Simulation summary

1. vanadium oxytrifluoride in P2_1/c, monoclinic, positive charge carriers (holes): r2SCAN+SOC (remark: The holes are so heavy that they may hop rather than move in bands, which the calculation assumes) Seebeck coefficient at 300 K (doping 1e+18 per cm³) 811 μV/K, Seebeck coefficient at 300 K (doping 1e+19 per cm³) 613 μV/K, Seebeck coefficient at 300 K (doping 1e+20 per cm³) 415 μV/K, Seebeck coefficient at 300 K (doping 1e+21 per cm³) 216 μV/K
2. Y2Ag2TeSe3 in Cm, holes: r2SCAN+SOC Seebeck coefficient at 300 K (doping 1e+18 per cm³) 392 μV/K, Seebeck coefficient at 300 K (doping 1e+19 per cm³) 203 μV/K, Seebeck coefficient at 300 K (doping 1e+20 per cm³) 68 μV/K, Seebeck coefficient at 300 K (doping 1e+21 per cm³) 40 μV/K
3. C4H8Li2O8 in P-1, holes: HSE06+SOC Seebeck coefficient at 300 K (doping 1e+18 per cm³) 747 μV/K, Seebeck coefficient at 300 K (doping 1e+19 per cm³) 549 μV/K, Seebeck coefficient at 300 K (doping 1e+20 per cm³) 350 μV/K, Seebeck coefficient at 300 K (doping 1e+21 per cm³) 145 μV/K
4. beta-potassium bismuth sulfide, electron transport: HSE06+SOC Seebeck coefficient at 300 K (doping 1e+18 per cm³) -389 μV/K, Seebeck coefficient at 300 K (doping 1e+19 per cm³) -202 μV/K, Seebeck coefficient at 300 K (doping 1e+20 per cm³) -73 μV/K
5. Bi3AsS6 in P2_1/m, monoclinic, positive charge carriers (holes): HSE06+SOC Seebeck coefficient at 300 K (doping 1e+18 per cm³) 626 μV/K, Seebeck coefficient at 300 K (doping 1e+19 per cm³) 428 μV/K, Seebeck coefficient at 300 K (doping 1e+20 per cm³) 231 μV/K, Seebeck coefficient at 300 K (doping 1e+21 per cm³) 46 μV/K
6. AgIO4 in I41/a, holes: r2SCAN+SOC (remark: The undoped crystal's own electrons and holes change the coefficient by 10 μV/K or more up to 10¹⁸ per cm³ at 300 K, up to 10²⁰ at 600 K and up to 10²¹ at 900 K, and the second set's often at heavier doping and lower temperature too. Those values, of which some even have their sign reversed, hang on the gap, and on giving electrons and holes the same relaxation time. r2SCAN usually makes a gap too narrow. HSE06 gives these bands a gap of 1.62 eV; The holes are so heavy that they may hop rather than move in bands, which the calculation assumes) Seebeck coefficient at 300 K (doping 1e+18 per cm³) 729 μV/K, Seebeck coefficient at 300 K (doping 1e+19 per cm³) 551 μV/K, Seebeck coefficient at 300 K (doping 1e+20 per cm³) 353 μV/K, Seebeck coefficient at 300 K (doping 1e+21 per cm³) 157 μV/K
7. In2Ag2GeSe6 in Cc, monoclinic, positive charge carriers (holes): r2SCAN+SOC (remark: The undoped crystal's own electrons and holes change the coefficient by 10 μV/K or more up to 10¹⁹ per cm³ at 900 K, and the second set's often at heavier doping and lower temperature too. Those values, of which some even have their sign reversed, hang on the gap, and on giving electrons and holes the same relaxation time. r2SCAN usually makes a gap too narrow. HSE06 gives these bands a gap of 1.34 eV) Seebeck coefficient at 300 K (doping 1e+18 per cm³) 518 μV/K, Seebeck coefficient at 300 K (doping 1e+19 per cm³) 322 μV/K, Seebeck coefficient at 300 K (doping 1e+20 per cm³) 151 μV/K, Seebeck coefficient at 300 K (doping 1e+21 per cm³) 72 μV/K
8. AuLi3O3 in P4_2/mnm, tetragonal, positive charge carriers (holes): HSE06+SOC Seebeck coefficient at 300 K (doping 1e+18 per cm³) 636 μV/K, Seebeck coefficient at 300 K (doping 1e+19 per cm³) 438 μV/K, Seebeck coefficient at 300 K (doping 1e+20 per cm³) 243 μV/K, Seebeck coefficient at 300 K (doping 1e+21 per cm³) 72 μV/K